Computed values

Crystal, Space group, Method, Result
monoclinic Sb3O4F, "Cc, no. 9", r2SCAN+rVV10, hole DOS effective mass 7.4 m_0; valence band effective density of states Nv at 300 K 5e+20 cm^-3; energy offset between the first and second valence bands 0.47 eV
trigonal Mg4CdTe5, "P3m1, no. 156", r2SCAN+rVV10 shifted to the HSE06 gap, calculated absorption onset relative to the band gap 0.01 eV; lowest photon energy with direct absorption coefficient α_dir ≥ 10 μm⁻¹ 3.84 eV; coefficient of direct absorption for 589 nm light 0.00 per μm; η_max of an ideal 0.5 μm thick solar cell (direct transitions only) 11.5 %